[DFT-r2SCAN] orthorhombic Ac2PtAg (space group Pmc21): magnetic moment = 0.00 μB/formula unit
[DFT-r2SCAN] cubic Ca2HgSi (space group Fm-3m): total magnetic moment = 0.00 μB/formula unit
[r²SCAN+U] Ba12V4O19 (space group C2/m): net magnetic moment = 6.00 μB per formula unit
[r²SCAN+U] monoclinic Ag2CuRuO4 (space group P2/m): total magnetic moment = 0.00 μB/formula unit
[DFT-r2SCAN] tetragonal PbZnO2 (space group P4mm): magnetic moment = 0.00 μB/formula unit
[DFT-r2SCAN] hexagonal Nb9PdAs7 (space group P-6): magnetic moment = 0.00 μB/formula unit
[DFT-HSE06] tetragonal Ba2NiCrO6 (space group P4/mmm) (remark: another spin order may be lower): magnetic moment per formula unit = 2.08 μB
[DFT-r2SCAN] hexagonal Cu5C2S (space group P63mc): net magnetic moment per f.u. = 0.00 μB